Computed values

Crystal	Space group	Case	Functional	Remark	Mean electron mass [electron masses]	expt.
CF4	Cmc21	-	rev-vdW-DF2	-	0.68	-
CsKTlCl3	P2_1/m	-	r2SCAN+rVV10	-	1.60	-
AgBiCr2O8	P-3m1	-	r2SCAN meta-GGA	-	2.20	-
C13H12FNO4	P-1	-	r2SCAN+rVV10	-	4.90	-
AlPSe4	I-4	-	DFT (PBEsol)	-	0.53	-
CuP2	P21/c	-	r2SCAN meta-GGA	-	0.72	-
FrLiHgTeSe	C2221	-	r2SCAN meta-GGA	-	0.15	-
K2MgCl3F	Immm	-	r2SCAN meta-GGA	-	0.44	-
K2BaSiSe4	I-42m	-	r2SCAN meta-GGA	-	0.31	-
CsYMo2O8	P2/c	-	r2SCAN meta-GGA	-	3.30	-
K2SnAs2	Ibam	-	r2SCAN meta-GGA	doubtful	0.19	-
InMgF3	Pm-3m	-	mBJ	-	0.46	-
cubic AgNbO3	-	-	r2SCAN meta-GGA	-	0.44	-
C2H6Zn	P21/c	at 3 GPa	r2SCAN+D4	-	0.89	-
C12H14Cu3N16O6	P-1	-	r2SCAN+rVV10	-	7.60	-
Pd2GeS6	C2/m	-	MS-PBEl	-	0.83	-
CsY(NH2)4	C2/c	-	r2SCAN meta-GGA	-	0.49	-
Lu2ScAgO6	P-1	-	DFT (PBEsol)	-	1.39	-
NaCN	R3m	-	DFT (PBEsol)	-	1.03	-
Sr3Al3Si2VO14	P321	-	mBJ	doubtful	4.09	-
C21H15NO3	P-1	-	r2SCAN+rVV10	-	43.00	-
Th3AsN3	R-3	-	r2SCAN meta-GGA	-	0.44	-
h-BN-type ZnO	P6_3/mmc	-	r2SCAN meta-GGA	-	0.22	ZnO (hexagonal (C6v), P63mc): electron mass 0.28 m_e (single crystal)
6H-SiC	P6_3mc	shear strain of +5.4% between the [11-20] and [1-100] directions	GLLB-SC	-	0.48	unstrained SiC (6H, P63mc): electron mass 0.69 m_e
CsRb3P2Br10	Pmm2	0.5 GPa	HSE06 hybrid DFT	doubtful	0.61	-
CrPaGe2O8	I-4m2	-	r2SCAN+U	-	3.70	-
Ge2Bi2Se5	-	ultrathin sheet, biaxially strained in plane by +1%	TPSS	-	0.12	-
La4Ti3O8S4	C2	-	r2SCAN meta-GGA	-	2.30	-
YLuGa2Te6	Cm	-	HSE06+D3(BJ)	-	0.26	-
half-Heusler TiRhBi	-	-	HSE06 hybrid DFT	-	2.01	-
BaSr3SeTe3	Amm2	-	r2SCAN meta-GGA	doubtful	0.38	-
Rb4HfO4	P-1	-	r2SCAN meta-GGA	-	0.48	-